First-principles data

| Formula | Symmetry | System | Functional | Remark | Result |
|---|---|---|---|---|---|
| C$_{7}$H$_{4}$N$_{2}$O$_{2}$ | P2$_{1}$2$_{1}$2$_{1}$ | - | r²SCAN+rVV10 | - | minimum C–H interatomic distance 1.08 angstrom; minimum C–N interatomic distance 1.17 angstrom; minimum O–N interatomic distance 1.22 angstrom |
| Na$_{2}$UB$_{2}$O$_{7}$ | C2/c | - | hybrid DFT (HSE06) | - | calculated minimum vertical gap between the valence and conduction bands 4.06 eV; calculated SOC-corrected band gap 3.88 eV; calculated E$_{g}$^dir (with SOC) 3.88 eV |
| thallium uranium neptunium telluride (Tl$_{3}$U$_{2}$NpTe$_{6}$) | C2/m | - | hybrid DFT (HSE06) | - | calculated minimum vertical gap between the valence and conduction bands 1.12 eV |
| Ta$_{2}$SiGe$_{3}$ | P3m1 | - | hybrid DFT (HSE06) | - | softest optical mode frequency at q = 0 (negative if unstable) -34.53 1/cm |
| CoAsO$_{4}$ | P2/m | - | r²SCAN+rVV10 | - | volume per atom 10.2 Å³/atom |
| SnGe3Br8 | R-3m | - | r²SCAN+SOC | - | spin-splitting energy ΔE (VB) 0.00 meV; valence-band spin-splitting coefficient α 0.00 eV Å; conduction-band spin splitting 0.00 meV; spin-splitting parameter α of the conduction band 0.00 eV Å |
| Y$_{2}$AsTe | R3m | using the Sc$_{2}$AsTe cell parameters | DFT (r2SCAN) | - | basal-plane ρ$_{e}$-ph at 300 K 21.39 μΩ·cm; phonon contribution to the c-axis resistivity at 300 K 132.9 μΩ·cm; dimensionless electron–phonon coupling λ$_{el}$-ph 0.257; electronic mean free path ℓ at 300 K 7.286 nm |
| Cu3Ga3Te4Se2 | C2 | - | r²SCAN+rVV10 | - | energy above the hull (EAH) 17 meV/atom; cohesive energy of the solid 3.46 eV atom⁻¹; mass per unit volume 5.90 g/cm³; DFT+SOC formation energy -0.377 eV atom⁻¹ |
| O-Sc glass (40 at.% Sc, balance O) | - | C$_{\mathrm{O}}$, site average | DFT (r2SCAN) | the same calculation in HSE06 failed its lab check; a learned potential made the glass | (0/2-) level relative to the valence band maximum 2.58 eV; (+/2-) level relative to the valence band maximum 2.57 eV |
| MgSO4 | Cmcm | interstitial Mg | r²SCAN with HSE06 band edges | further charges may be stable | ZPL (h⁺ capture at q = 0) 4.38 eV; d$_{FC}$ (hole capture, initial charge state 0) 1.83 eV; mean phonon energy of the q → q + 1 hole-capture transition with q = 0 69 meV; lower bound on the electron–phonon coupling strength (Huang–Rhys S) for hole capture at defect charge 0 26.3; classical barrier for nonradiative hole capture in charge state 0 0.89 eV; vertical emission energy for radiative hole capture by the 0 state 2.55 eV |
| RaSrSTe | R3m | - | PET-MAD-S 1.6+D3(BJ) (machine-learned potential) | - | bulk modulus 41 GPa |
| orthorhombic ZnSiN2 | Pna21 | - | DFT (r2SCAN) | - | constant-volume specific heat capacity at 298 K 0.516 J/(g K) |
| Co$_{3}$Pd intermetallic | P$\bar{6}$m2 | - | BEEF-vdW | - | formation energy per atom 0.08 eV atom⁻¹ |
| NaHS | Cmme | - | HSE06+D3(BJ) | - | calculated bandgap energy 4.31 eV |
| C$_{10}$H$_{24}$AlNO | P$\bar{1}$ | - | r²SCAN+SOC | - | spin-splitting energy ΔE (VB) 0.00 meV; valence-band spin-splitting coefficient α 0.00 eV Å; conduction-band spin splitting 0.00 meV; spin-splitting parameter α of the conduction band 0.00 eV Å |
| Pt$_{6}$Zn$_{8}$Al intermetallic | R$\bar{3}$ | - | DFT (r2SCAN) | - | formation energy per atom -0.54 eV atom⁻¹ |
| Rb3TlRu2O8 | P-3m1 | - | DFT (r2SCAN) | - | absolute local spin moment on Ru including SOC 0.79 μB; absolute local spin moment on O including SOC 0.17 μB |
| Y2ZnS4 | Pnma | S on Zn's site | hybrid DFT (HSE06) | - | (2+/+) level relative to the valence band maximum 0.84 eV; (2+/+) level's depth below the conduction band minimum 2.55 eV; (+/0) level relative to the valence band maximum 0.90 eV; (+/0) level's depth below the conduction band minimum 2.48 eV; (0/2-) level relative to the valence band maximum 1.46 eV; (0/2-) level's depth below the conduction band minimum 1.93 eV |
| nickel indium germanide (Ni$_{2}$InGe) | Pbcm | - | DFT (r2SCAN) | - | formation energy per atom -0.20 eV atom⁻¹ |
| NbCoSn half-Heusler | - | - | DFT (r2SCAN) | - | shear modulus 86 GPa; E 220 GPa |
| corundum V2O3 | R-3c | -1% biaxial strain in the (11-20) plane | PBEsol+DMFT | - | long-time d-shell moment in the paramagnet (maximum over sites) 1.069 μB; largest instantaneous d-shell magnetic moment 1.879 μB; mass enhancement m*/m 2.996 |
| YbYGe$_{2}$O$_{7}$ | C2 | - | hybrid DFT (HSE06) | - | calculated bandgap energy 5.11 eV |
| EuTiO3 | Pm-3m | - | DFT (r2SCAN) | - | Re ε$_{r}$ at 633 nm wavelength 3.4; imaginary part of the dielectric constant at a wavelength of 633 nm 1.5 |
| RhIr$_{4}$Al$_{5}$ intermetallic | P4/mmm | - | DFT (r2SCAN) | - | EFG V$_{zz}$ (Rh) 0.92 ×10²¹ V/m²; rhodium electric field gradient (EFG) asymmetry parameter 0.00 |
| BaCa$_{5}$Zn$_{6}$ intermetallic | Cmmm | - | DFT (r2SCAN) | - | unscreened plasma frequency 4.06 eV; Fermi velocity v$_{F}$ (rms) 4.88 ×10⁵ m/s; resistivity–mean free path product (ρλ) 16.5 ×10⁻¹⁶ Ω m²; smallest intraband plasma frequency 3.47 eV; largest intraband plasma frequency 4.52 eV; ρ$_{0λ}$ along the best axis 14.0 ×10⁻¹⁶ Ω m² |
| manganese gallium chloride (MnGa$_{2}$Cl$_{4}$) | Pbam | - | r²SCAN+U+rVV10 shifted to the HSE06 gap | - | static index of refraction (electronic only) 2.06; high-frequency dielectric constant 4.23; 589 nm refractive index 2.15; Δn (long-wavelength limit) 0.035; birefringence (λ = 589 nm) 0.047; Abbe no. 15 |
| SrCeN$_{2}$(10$\bar{1}$4) on top of Ba$_{3}$SiO$_{5}$(001) | - | - | r²SCAN+rVV10 | - | ideal work of separation 0.743 J/m^2; d$_{min}$ (film–substrate) 2.22 angstrom; interface dipole potential 1.80 eV |
| AgNbS3 | Cmcm | - | HSE06+SOC | - | intrinsic thermopower at 300 K with a scattering rate proportional to the density of states 56 uV/K; intrinsic thermopower at 600 K with a scattering rate proportional to the density of states 55 uV/K; intrinsic thermopower at 900 K with a scattering rate proportional to the density of states 58 uV/K |
| C$_{14}$H$_{11}$NO$_{2}$ | P$\bar{1}$ | - | r²SCAN+rVV10 | - | C11 23.0 GPa; C12 8.8 GPa; C13 12.6 GPa; C22 25.9 GPa; C23 13.5 GPa; C33 19.9 GPa |
| Li3VO4·8H2O | P1 | - | r²SCAN+rVV10 and r²SCAN | signs depend on the cell's orientation | piezoelectric matrix element e$_{21}$ (stress-charge form) -0.09 C/m2; piezoelectric matrix element e$_{22}$ (stress-charge form) -0.08 C/m2; piezoelectric matrix element e$_{23}$ (stress-charge form) -0.07 C/m2; piezoelectric matrix element e$_{24}$ (stress-charge form) 0.01 C/m2; piezoelectric matrix element e$_{25}$ (stress-charge form) -0.02 C/m2; piezoelectric matrix element e$_{26}$ (stress-charge form) 0.05 C/m2 |
| titanium iridium oxide (Ti$_{3}$IrO) | I4/mcm | Sb$_{\mathrm{Ir}}$, 1 out of 8 | DFT (r2SCAN) | - | DOS within ~0.4 eV of E$_{F}$ 0.755 states/eV per atom |
| Zn$_{4}$Sn$_{3}$SiAs$_{8}$ | C2 | - | DFT (r2SCAN) | - | formation energy per atom -0.23 eV atom⁻¹ |